Simulation summary

Rh substituting for Ga in GaS (R-3m) (1 in 14) was studied in TASK, where its total spin moment m$_s$ of the cell equals 2 Bohr magnetons and its largest on-site spin moment equals 1.214 Bohr magnetons. Within DFT (r2SCAN), tetragonal CaSn$_3$ (P4mm, No. 99) is found to have a per-atom electron population of the occupied Sn(5s) states of 1.7, a band center ε_5s − E$_F$ of occupied Sn states of -6.96 eV, a per-atom electron population of the occupied Sn(5p) states of 2.7 and a band center ε_5p − E$_F$ of occupied Sn states of -2.95 eV. Within HSE06+SOC, holes in monoclinic C$_{16}$H$_{16}$I$_2$O$_{14}$Zn$_2$ (C2, No. 5) (remark: The holes are so heavy that they may hop rather than move in bands, which the calculation assumes) is found to have a thermopower S with 1e+18 carriers/cm³ at 900 K of 718 μV K⁻¹, a thermopower S with 1e+19 carriers/cm³ at 900 K of 520 μV K⁻¹, a thermopower S with 1e+20 carriers/cm³ at 900 K of 320 μV K⁻¹ and a thermopower S with 1e+21 carriers/cm³ at 900 K of 111 μV K⁻¹. Within LAK, V2O (P-3m1) is found to have a cell volume per atom of 10.8 Å³ per atom. monoclinic Mg$_2$CdI$_6$ (C2/m, No. 12) (under 4 GPa) was studied in HSE06+D3, where its lattice parameter a equals 17.38 Å, its unit cell dimension b equals 4.036 Å, its c-axis lattice parameter equals 7.976 Å, its volumetric mass density equals 5.600 g/cm^3, its mean distance to the closest neighbouring atom equals 2.856 Å and its shortest Mg–neighbor distance in the first coordination shell equals 2.846 Å. Within DFT (r2SCAN), rhombohedral Rb$_3$CoAg$_2$H$_9$ (R-3m, No. 166) is found to have a mean Bader effective charge Q$_B$ of Rb of 0.80 e, a mean Bader effective charge Q$_B$ of Co of 0.47 e, a mean Bader effective charge Q$_B$ of Ag of 0.24 e and a mean Bader effective charge Q$_B$ of H of -0.37 e. Within DFT (r2SCAN), the 193Ir Mössbauer spectrum of monoclinic Ba$_5$IrIn (C2/c, No. 15) is found to have an Ir Mössbauer shift δ (w.r.t. Ir metal) of 3.19 mm/s. A random alloy of Ni0.25Fe0.75TiO3 (R-3) was studied in r²SCAN+U, where its mixing enthalpy equals 2.2 meV/atom, its ΔH$_{mix}$/[x(1 − x)] equals 0.060 eV per shared site, its volumetric mass density equals 4.83 g/cm^3 and its excess volume relative to Vegard's law equals 0.0 %. Within DFT (r2SCAN), hexagonal Hf$_2$Ga (P6$_3$/mmc, No. 194) is found to have a Fermi-level density of states g(E$_F$) in the presence of SOC of 0.88 per eV per atom. Within DFT (r2SCAN), orthorhombic BaCuMnS$_3$ (Cmcm, No. 63) is found to have a magnetic moment of 0.67 μ_B/atom. Within r²SCAN+rVV10, triclinic C$_4$H$_{14}$N$_2$O$_7$S$_2$Zn (P-1, No. 2) is found to have a stiffness coefficient c$_{24}$ of -2.1 GPa, a stiffness coefficient c$_{25}$ of -1.3 GPa, a stiffness coefficient c$_{26}$ of -3.2 GPa, a stiffness coefficient c$_{34}$ of -1.1 GPa, a stiffness coefficient c$_{35}$ of 3.3 GPa and a stiffness coefficient c$_{36}$ of -2.3 GPa. Cd replacing Tl in monoclinic K$_2$TlInO$_4$ (P2/m, No. 10) (1/6 substitution) was studied in DFT (r2SCAN), where its calculated largest gap near E$_F$ equals 1.575 eV and its calculated gap between the highest occupied and lowest unoccupied levels equals 0.000 eV. monoclinic Sn$_2$SiTeSe$_2$S (Cm, No. 8) was studied in PET-OMat-S (machine-learned potential), where its cell volume per atom equals 32.5 Å³ per atom. hexagonal Hf$_2$V$_3$Ru (P6$_3$/mmc, No. 194) was studied in DFT (r2SCAN), where its Drude plasma energy ħΩ_p equals 2.68 eV, its rms Fermi velocity ⟨v_F²⟩^(1/2) equals 2.75 ×10⁵ m/s, its product of resistivity and mean free path equals 20.2 ×10⁻¹⁶ Ω m², its minimum plasma energy ħω_p equals 2.08 eV, its maximum plasma energy ħω_p equals 2.94 eV and its resistivity–mean free path product along the best axis equals 16.8 ×10⁻¹⁶ Ω m². Within r²SCAN+rVV10, monoclinic In$_2$NbBr$_4$Cl$_2$ (C2/m, No. 12) is found to have a CBM effective mass of 2.20 mₑ. Within DFT (r2SCAN), tetragonal ZrRuRh$_2$B (P4/mmm, No. 123) is found to have an incompressibility of 242 GPa.